1. Ni6 Si4 Y1 (0001) surface in P6̄m2, outermost layer Ni₃Si₃, subsurface YNi₃Si and, on the other side, outermost layer YNi₃Si, subsurface Ni₃Si₃: r²SCAN mean specific surface energy 2.00 J m-2, directionally averaged mean tensile surface stress f 2.4 N/m
2. Sc4Mg3Ni in P4/mmm, (100) surface, ending in Mg3Ni over 4 Sc and, on the other side, ending in 4 Sc over Mg3Ni: r²SCAN mean specific surface energy 1.42 J m-2, directionally averaged mean tensile surface stress f 1.0 N/m
3. Mn5Co in Cmmm, (110) surface, ending in Mn over Co and, on the other side, ending in Mn over Mn, Mn, Mn and Co: r²SCAN mean specific surface energy 2.04 J m-2, directionally averaged mean tensile surface stress f 1.0 N/m
4. In1 Ir1 Y4 (100) surface in F4̄3m, outermost layer 2 In, subsurface Y and, on the other side, outermost layer 2 Ir, subsurface 2 Y: r²SCAN mean specific surface energy 1.22 J m-2, directionally averaged mean tensile surface stress f 0.6 N/m
5. C36 HfZn2 in P63/mmc, (10-11) surface, ending in HfZn2 over Zn and, on the other side, ending in Zn over Hf: r²SCAN mean specific surface energy 1.76 J m-2, directionally averaged mean tensile surface stress f 1.6 N/m
6. Ba1 Pt1 Sn3 (101) surface in I4mm, outermost layer half a layer of Ba, subsurface Sn and Pt and, on the other side, outermost layer half a layer of Ba, subsurface Sn and Sn: r²SCAN mean specific surface energy 0.71 J m-2, directionally averaged mean tensile surface stress f 1.2 N/m
7. NiV4S8 in C2/m, (20-1) surface, ending in half a plane of Ni over S, 2 S, S and 3 V and, on the other side, ending in half a plane of Ni over S, 2 S, S and V: r²SCAN mean specific surface energy 0.36 J m-2, directionally averaged mean tensile surface stress f 0.2 N/m
8. Ca1 Pd2 Sr1 Zn1 (001) surface in Imm2, outermost layer Sr, subsurface Pd₂Zn and, on the other side, outermost layer Ca, subsurface Pd₂Zn: r²SCAN mean specific surface energy 0.71 J m-2, directionally averaged mean tensile surface stress f 1.5 N/m
9. NbS3-HP in P21/m, (100) surface, ending in half a plane of S over S and, on the other side, ending in S over S, half a plane of S and Nb: r2SCAN+rVV10 mean specific surface energy 0.39 J m-2, directionally averaged mean tensile surface stress f 0.2 N/m
10. Mn4B2S6O25 in P-3, (10-10) surface, ending in O over O and, on the other side, ending in 2 O over O: r2SCAN+U mean specific surface energy 0.61 J m-2, occupied surface-state energy relative to the VBM 0.53 eV, energy of the lowest unoccupied surface state below the CBM 0.87 eV, directionally averaged mean tensile surface stress f 0.2 N/m
11. Al1 Cr1 Mn1 (001) surface in I4mm, outermost layer Cr, subsurface Mn and, on the other side, outermost layer Al, subsurface Mn: r²SCAN mean specific surface energy 1.78 J m-2, directionally averaged mean tensile surface stress f 2.5 N/m
12. Ba1 Sb2 (001) surface in P2₁/m, outermost layer half a layer of Ba, subsurface Sb: r2SCAN+rVV10 mean specific surface energy 0.72 J m-2, directionally averaged mean tensile surface stress f 0.0 N/m
13. La1 Ni2 Rh3 (101̄1) surface in P6/mmm, outermost layer LaRh₂, subsurface Ni and, on the other side, outermost layer Ni, subsurface Rh: r²SCAN mean specific surface energy 2.04 J m-2, directionally averaged mean tensile surface stress f 2.0 N/m
14. LaY2Ni9 in R-3m, (0001) surface, ending in 3 Ni over Y and, on the other side, ending in LaNi2 over 3 Ni: r²SCAN mean specific surface energy 1.66 J m-2, directionally averaged mean tensile surface stress f 1.8 N/m
15. ScRh3C in Pm-3m, (100) surface, ending in ScRh over Rh2C and, on the other side, ending in Rh2C over ScRh: r²SCAN mean specific surface energy 1.89 J m-2, directionally averaged mean tensile surface stress f 4.0 N/m